r2SCAN+rVV10 predicts that LiAsTeO6 (space group #102) has an energy above competing phases of 20 meV/atom.
DFT (PBEsol) predicts that PtAu3 (space group #139) has a formation energy of 0.0 eV per atom.
HSE06 hybrid DFT gives the O-O pair (O_i–O_i) in HfZrO4 (space group #7) (ordered mixed crystal) (remark: O_i–O_i(-4) may not be converged) a binding energy (positive if they attract) (Fermi level at mid-gap) of 0.63 eV and a binding energy (positive if they attract) (Fermi level at the conduction band's bottom) of 0.63 eV.
r2SCAN meta-GGA gives La3AgAu (space group Cmcm) a states at the Fermi level of 0.88 per eV per atom.
r2SCAN with HSE06's shift predicts that a-Hf0.58Al0.21Sc0.13Ta0.08Ox (remark: a learned potential made the glass) has a calculated Tauc gap of 5.184 eV and a refractive index at 633 nm of 2.051.
r2SCAN meta-GGA gives Y2Co3NiGe4 (space group #115) a largest spin moment within a sphere of 1.21 μB.
r2SCAN meta-GGA predicts that LiScAs2O7 (space group #5) has a refractive indices for light polarised (along b) of 1.782, a refractive indices for light polarised (at θ = 67° from z and φ = 0° from x) of 1.791 and a refractive indices for light polarised (at θ = 23° from z and φ = 180° from x) of 1.802.
r2SCAN and r2SCAN+rVV10 gives wurtzite CdSe (space group #186) (remark: signs depend on the cell's orientation) an ions' part of the Pockels coefficient (r33) of -1.00 pm/V, an ions' part of the Pockels coefficient (r13) of 0.48 pm/V and an ions' part of the Pockels coefficient (r51) of 0.43 pm/V.
r2SCAN meta-GGA gives Na2CaThF8 (space group I-4m2) a calculated least direct gap with spin-orbit coupling of 7.66 eV.
r2SCAN+rVV10 predicts that La6SiP2Se3 (space group #12) has a bulk modulus of 73 GPa.
r2SCAN meta-GGA predicts that Ir-193 Mossbauer data on cubic Laves phase GdIr2 has an isomer shift against Ir metal (Ir) of 1.08 mm/s.
r2SCAN meta-GGA gives Y4Mg3Al (space group #166) an interband ε2 (0.5 eV) of 35, an interband ε2 (0.75 eV) of 19, an interband ε2 (1 eV) of 19, an interband ε2 (1.25 eV) of 22, an interband ε2 (1.5 eV) of 24 and an interband ε2 (2 eV) of 18.